| Formula | Space group | Case | Functional | Result |
|---|---|---|---|---|
| TaVMoP$_3$ | P3m1 | - | PET-OMat-S (machine-learned potential) | C44 177.8 GPa; VRH Poisson's ratio 0.231; longitudinal sound speed in the polycrystalline material 6.627 km/s; shear sound speed (polycrystalline) 3.918 km/s; θ$_D$ from the mean sound velocity 528.7 K |
| GaAl$_4$ | Cmcm | - | GGA-PBEsol | formation energy from the elements 0.01 eV atom⁻¹ |
| RaWS$_4$ | I$\bar{4}$ | - | r2SCAN+rVV10 | density ρ 5.58 g/cc; decomposition energy (negative if stable) 16 meV/atom; cohesion energy 4.97 eV atom⁻¹ |
| cubic AlN | F$\bar{4}$3m | substitutional oxygen on the nitrogen site | r2SCAN, between its own band edges | donor level depth below the CBM in plain r²SCAN 0.08 eV; defect acceptor level above the VBM (r2SCAN only) 3.93 eV; r2SCAN-only deepest defect level, measured from the nearer band edge 0.08 eV |